Computed values

r2SCAN+rVV10 predicts that Zr(0001) on Sc2O3(110) (bixbyite structure) (remark: this method failed a lab check: a work of adhesion's change between two substrates) has a work of separation of 1.84 J/m², a work of adhesion (at most twice the metal's surface energy) of 1.84 J/m² and a contact angle of 93.3 degrees. DFT-r2SCAN gives Nb2MoSb in Ama2 an elastic constant (C44) of 131 GPa, an elastic constant (C55) of 89.5 GPa and an elastic constant (C66) of 90.6 GPa. DFT-r2SCAN gives Eu2CuS3 in Pnma, no. 62 a mean Bader basin volume (Eu) of 18.4 Å³, a mean Bader basin volume (Cu) of 12.9 Å³ and a mean Bader basin volume (S) of 25.6 Å³. DFT (LDA) gives tungsten diarsenide in C2/m, no. 12 a volume of 16 Å³/atom. OFR2 predicts that TiSnSe4 in C2/m (+1.2% biaxial strain in the (100) plane) has a density of states within about 0.2 eV of the Fermi level of 0.355 states/eV per atom. r2SCAN+rVV10 gives RbAgBiCl6 in C2, no. 5 an energy above hull of 66 meV/atom, a cohesive energy of 2.84 eV/atom, a density of 3.55 g/cm³ and a formation energy with spin-orbit coupling of -1.191 eV/atom. DFT-r2SCAN predicts that Hf2Pd2Au in Cmcm, no. 63 has a bulk modulus of 163 GPa. DFT-r2SCAN predicts that AgPdSn2F11 in C2/m, no. 12 (remark: has imaginary modes; without LO-TO splitting) has a top optical phonon of 614 cm-1. r2SCAN+rVV10 gives Cr2Rh in Fd-3m, no. 227 a density of states within about 0.4 eV of the Fermi level of 0.787 states/eV per atom. r2SCAN+rVV10 shifted to the HSE06 gap gives C6H6N4O4 in P-1, no. 2 a calculated onset above band gap of 0.02 eV, an onset of direct absorption at 10 per μm of 2.56 eV, a direct absorption at 589 nm of 0.00 per μm and an efficiency of an ideal solar cell 0.5 μm thick by direct absorption of 14.5 %. DFT-r2SCAN gives Mn6Co5Rh in Immm, no. 71 a plasma frequency of 4.45 eV, a rms Fermi velocity of 3.47 ×10⁵ m/s, a resistivity times mean free path of 9.57 ×10⁻¹⁶ Ω m², a lowest plasma frequency of 4.34 eV, a highest plasma frequency of 4.54 eV and a resistivity times mean free path along best axis of 9.31 ×10⁻¹⁶ Ω m². DFT-r2SCAN gives CaPd6Si4 in P-6m2, no. 187 a field gradient Vzz (Ca) of -1.47 ×10²¹ V/m², a field gradient's asymmetry (Ca) of 0.00, a quadrupole coupling size (Ca) of 1.45 MHz and a highest NQR line (Ca) of 0.311 MHz. DFT (LDA) predicts that Pb3BiV3O12 in Cc, no. 9 has a volume of 16 Å³/atom. rVV10 gives ZrGeS3Te in P3m1 an energy of formation of -0.7 eV/atom. AM05 gives ordered PbS0.75Se0.25 in C2/m, no. 12 an energy of formation of -0.5 eV/atom. r2SCAN + SOC predicts that ZrTi2Ni4As4 in Pm, no. 6 (remark: The undoped crystal's own electrons and holes change the coefficient by 10 μV/K or more up to 10²¹ per cm³ at 300 K, up to 10²¹ at 600 K and up to 10²¹ at 900 K, and the second set's often at heavier doping and lower temperature too. Those values, of which some even have their sign reversed, hang on the overlap, and on giving electrons and holes the same relaxation time. r2SCAN can close a real gap. HSE06 gives these bands no gap) has a undoped carriers of each sign (300 K) of 3.6e+20 per cm³, a undoped carriers of each sign (600 K) of 6.2e+20 per cm³ and a undoped carriers of each sign (900 K) of 9.7e+20 per cm³.